* MnP-type NiSi (space group Pnma, No. 62): DFT-r2SCAN volume of the conventional unit cell (8 atoms) 95.18 Å³
* GeSeO (space group P31, No. 144): PET-MAD-S 1.6 (machine-learned potential) unit cell volume (9 atoms) 190.2 Å³
* SrSn2 (space group Pnma, No. 62): PET-OMAD-S (machine-learned potential) unit cell volume (Z = 8) 739.6 Å³
* pyrochlore Yb2Ti2O7: AM05 conventional cell volume 1003 Å³, number of formula units Z 8
* Ru4Ta3O14 (space group P42/mnm): DFT-r2SCAN unit-cell volume (42 atoms) 465.4 Å³
* γ-Mg2GeO4: SevenNet-l3i5 (machine-learned potential) unit cell volume 582.1 Å³, number of formula units Z 8, volume per atom 10.39 Å³
* ordered TiBr2.5I0.5 (space group Amm2, No. 38): DFT (LDA) unit-cell volume (16 atoms) 434.4 Å³
* NaBa2VO5 (space group P21/m, No. 11): DFT-r2SCAN unit cell volume (18 atoms) 298.8 Å³